AsTeS2 in P1 was studied in HSE06 + spin-orbit coupling, where its undoped conductivity over relaxation time (best conducting, 900 K) equals 0.0046 ×10¹⁸ per Ω m s, its undoped conductivity over relaxation time (second, 900 K) equals 0.00037 ×10¹⁸ per Ω m s and its undoped conductivity over relaxation time (third, 900 K) equals 0.00015 ×10¹⁸ per Ω m s.
Within r2SCAN + spin-orbit coupling, D022 Ga₃Nb (remark: The undoped crystal's own electrons and holes change the coefficient by 10 μV/K or more up to 10²¹ per cm³ at 300 K, up to 10²¹ at 600 K and up to 10²¹ at 900 K, and the second set's often at heavier doping and lower temperature too. Those values, of which some even have their sign reversed, hang on the overlap, and on giving electrons and holes the same relaxation time. HSE06 gives these bands no gap) is found to have a undoped conductivity over relaxation time (a, 300 K) of 82 ×10¹⁸ per Ω m s, a undoped conductivity over relaxation time (a, 600 K) of 83 ×10¹⁸ per Ω m s, a undoped conductivity over relaxation time (a, 900 K) of 85 ×10¹⁸ per Ω m s, a undoped conductivity over relaxation time (c, 300 K) of 82 ×10¹⁸ per Ω m s, a undoped conductivity over relaxation time (c, 600 K) of 90 ×10¹⁸ per Ω m s and a undoped conductivity over relaxation time (c, 900 K) of 100 ×10¹⁸ per Ω m s.
monoclinic TaS₅ in P2₁/m, #11 was studied in r2SCAN + spin-orbit coupling (remark: The undoped crystal's own electrons and holes change the coefficient by 10 μV/K or more up to 10²¹ per cm³ at 300 K, up to 10²¹ at 600 K and up to 10²¹ at 900 K, and the second set's often at heavier doping and lower temperature too. Those values, of which some even have their sign reversed, hang on the overlap, and on giving electrons and holes the same relaxation time. r2SCAN can close a real gap. HSE06 gives these bands no gap), where its undoped conductivity over relaxation time (300 K) equals 140 ×10¹⁸ per Ω m s, its undoped conductivity over relaxation time (600 K) equals 140 ×10¹⁸ per Ω m s and its undoped conductivity over relaxation time (900 K) equals 140 ×10¹⁸ per Ω m s.
tetragonal Ag₂KPS₄ in I-42m, #121 was studied in r2SCAN + spin-orbit coupling, where its undoped conductivity over relaxation time (900 K) equals 0.00017 ×10¹⁸ per Ω m s.
Within r2SCAN + spin-orbit coupling, hexagonal SnHgBa in P6₃/mmc, #194 (remark: The undoped crystal's own electrons and holes change the coefficient by 10 μV/K or more up to 10²⁰ per cm³ at 300 K, up to 10²⁰ at 600 K and up to 10²⁰ at 900 K, and the second set's often at heavier doping and lower temperature too. Those values, of which some even have their sign reversed, hang on the overlap, and on giving electrons and holes the same relaxation time. r2SCAN can close a real gap) is found to have a undoped conductivity over relaxation time (a, 300 K) of 26 ×10¹⁸ per Ω m s, a undoped conductivity over relaxation time (a, 600 K) of 30 ×10¹⁸ per Ω m s, a undoped conductivity over relaxation time (a, 900 K) of 34 ×10¹⁸ per Ω m s, a undoped conductivity over relaxation time (c, 300 K) of 3.6 ×10¹⁸ per Ω m s, a undoped conductivity over relaxation time (c, 600 K) of 4.8 ×10¹⁸ per Ω m s and a undoped conductivity over relaxation time (c, 900 K) of 6.2 ×10¹⁸ per Ω m s.